Simulation summary

PbCl2-type barium bromide
functional: r²SCAN
magnetic moment: 0.00 μB per formula unit